Simulation summary

At the r2SCAN+rVV10 level, PdSb3Se6 (No. 11) shows a distance to the convex hull of 61 meV per atom, an atomisation energy per atom of 3.15 eV atom⁻¹, a total density of states (TDOS) at EF of 0.23 per eV per atom, an unrenormalised electronic heat capacity coefficient of 5.4 mJ/(mol K²), a crystallographic density Dx of 5.88 g/cc and a SOC-corrected formation energy of -0.240 eV atom⁻¹.
According to r²SCAN, Cu3AsSe2S2 (Fmm2) has a distance to the convex hull of 28 meV per atom, an atomisation energy per atom of 3.42 eV atom⁻¹, a total density of states (TDOS) at EF of 0.15 per eV per atom, an unrenormalised electronic heat capacity coefficient of 2.88 mJ/(mol K²) and a crystallographic density Dx of 5.13 g/cc.
According to r²SCAN, Ti7Bi2 (No. 189) has a distance to the convex hull of 90 meV per atom, an atomisation energy per atom of 4.23 eV atom⁻¹, a total density of states (TDOS) at EF of 0.76 per eV per atom, an unrenormalised electronic heat capacity coefficient of 16.11 mJ/(mol K²), a crystallographic density Dx of 7.18 g/cc and a SOC-corrected formation energy of -0.057 eV atom⁻¹.
According to r2SCAN+rVV10, AuTeSe4 (No. 12) has a distance to the convex hull of 104 meV per atom, an atomisation energy per atom of 2.80 eV atom⁻¹, a total density of states (TDOS) at EF of 0.41 per eV per atom, an unrenormalised electronic heat capacity coefficient of 5.76 mJ/(mol K²), a crystallographic density Dx of 6.89 g/cc and a SOC-corrected formation energy of 0.054 eV atom⁻¹.
According to r²SCAN, RuNb4S8 (No. 194) has a distance to the convex hull of 0.0 meV per atom, an atomisation energy per atom of 5.50 eV atom⁻¹, a total density of states (TDOS) at EF of 0.25 per eV per atom, an unrenormalised electronic heat capacity coefficient of 7.8 mJ/(mol K²) and a crystallographic density Dx of 5.25 g/cc.
At the r²SCAN level, ErRuGe (No. 62) shows a distance to the convex hull of 47 meV per atom, a total density of states (TDOS) at EF of 0.75 per eV per atom, an unrenormalised electronic heat capacity coefficient of 5.28 mJ/(mol K²) and a crystallographic density Dx of 10.39 g/cc.
At the r²SCAN level, Zr2PdZn6 (No. 164) shows a distance to the convex hull of 66 meV per atom, an atomisation energy per atom of 3.04 eV atom⁻¹, a total density of states (TDOS) at EF of 0.50 per eV per atom, an unrenormalised electronic heat capacity coefficient of 10.62 mJ/(mol K²) and a crystallographic density Dx of 7.85 g/cc.
At the r²SCAN level, Ti3Ni3Pd (No. 176) shows a distance to the convex hull of 86 meV per atom, an atomisation energy per atom of 4.97 eV atom⁻¹, a total density of states (TDOS) at EF of 0.94 per eV per atom, an unrenormalised electronic heat capacity coefficient of 15.54 mJ/(mol K²) and a crystallographic density Dx of 7.49 g/cc.
At the r²SCAN level, LaRh2B2 (I4/mmm) shows a distance to the convex hull of 36 meV per atom, an atomisation energy per atom of 6.16 eV atom⁻¹, a total density of states (TDOS) at EF of 0.30 per eV per atom, an unrenormalised electronic heat capacity coefficient of 3.55 mJ/(mol K²) and a crystallographic density Dx of 7.93 g/cc.
According to r²SCAN, Ba8MgAu2 (No. 12) has a distance to the convex hull of 66 meV per atom, an atomisation energy per atom of 2.52 eV atom⁻¹, a total density of states (TDOS) at EF of 1.02 per eV per atom, an unrenormalised electronic heat capacity coefficient of 26.4 mJ/(mol K²), a crystallographic density Dx of 4.89 g/cc and a SOC-corrected formation energy of -0.267 eV atom⁻¹.
According to r²SCAN, MgNi3Zn4 (No. 123) has a distance to the convex hull of 67 meV per atom, an atomisation energy per atom of 2.88 eV atom⁻¹, a total density of states (TDOS) at EF of 0.42 per eV per atom, an unrenormalised electronic heat capacity coefficient of 7.84 mJ/(mol K²) and a crystallographic density Dx of 7.58 g/cc.
According to r²SCAN, SrCo2P2N (I4/mmm) has a distance to the convex hull of 39 meV per atom, an atomisation energy per atom of 4.63 eV atom⁻¹, a total density of states (TDOS) at EF of 0.33 per eV per atom, an unrenormalised electronic heat capacity coefficient of 4.68 mJ/(mol K²) and a crystallographic density Dx of 5.83 g/cc.